DFT results

Ba2YbReO6 in Fm-3m, (111) surface, ending in half a plane of Yb over BaO3 by r2SCAN meta-GGA => work function 2.27 eV
ScPdAg (001) in Cmcm, 10.7 Å thick by r2SCAN meta-GGA => work function 3.92 eV
Ni₂CuIn₂ (101̄0) in P3̄m1, 3.6 Å thick by N12 => work function 3.72 eV
Mn₃Pt (112) in I4/mmm, Mn₃Pt-terminated, with Mn₃Pt beneath by r2SCAN meta-GGA => work function 4.44 eV
V₂Ru (101) in I4/mmm, V-terminated, with Ru beneath by r2SCAN meta-GGA => work function 3.70 eV
layered perovskite Sr₂RuO₄ (100) in I4/mmm, 9.6 Å thick by HSE06 hybrid DFT => work function 3.64 eV
Ti₂Nb₃MoC₆ (101̄) in C2/m by r2SCAN meta-GGA => work function 3.72 eV
SrHgO₂ (101̄0) in R3̄m, 11.0 Å thick by r2SCAN meta-GGA => work function 3.81 eV
TmRuZn (112) in Pnma by r2SCAN meta-GGA => work function 3.75 eV
Zr₁₀Al₆O (0001) in P3̄1m, terminated by half a layer of Zr, with Zr₃Al₃ beneath by r2SCAN meta-GGA => work function 3.49 eV
Ni2FeO4 in Fd-3m, (111) surface, ending in Fe over 3 O by r2SCAN meta-GGA => work function 5.23 eV
CrTi₂S₆ (101̄) in C2/m, S-terminated, with S, Ti and S beneath by r2SCAN+rVV10 => work function 5.76 eV
YCo₂AsN (100) in Cmcm, YCo₂AsN-terminated, with YCo₂AsN beneath by r2SCAN meta-GGA => work function 4.14 eV
WRh3 in P63/mmc, (10-11) surface, 15.9 Å film by r2SCAN meta-GGA => work function 4.62 eV
FeNiPt in P3112, (0001) surface by r2SCAN meta-GGA => work function 5.07 eV
Ir₃Ni (112̄0) in P6̄m2, 5.4 Å thick by BLYP => work function 4.17 eV
orthorhombic YFeO₃ (001) in Pnma, 7.7 Å thick by DFT (PBEsol) => work function 4.27 eV
delta-AuSn (202̄1) by r2SCAN meta-GGA => work function 4.38 eV
Ba₈IrPtAu₂ (010) in P2/m, Ba₂Pt-terminated, with Ba₂Au beneath by r2SCAN meta-GGA => work function 2.30 eV
ErZrRu₂ (331) in Fm3̄m by r2SCAN+U => work function 3.53 eV
CaZnGa₃ (100) in I4̄m2, 4.2 Å thick by DFT-LDA => work function 3.97 eV
D03 FeCo₃ (111), Fe-terminated, with Co beneath by r2SCAN meta-GGA => work function 3.97 eV
SrSn₄ (001) in Cmcm, Sn-terminated, with Sn and SrSn beneath by r2SCAN meta-GGA => work function 4.06 eV
Sr2Au3Ga4Si in P-4m2, (001) surface, ending in Au over 2 Ga by r2SCAN meta-GGA => work function 4.68 eV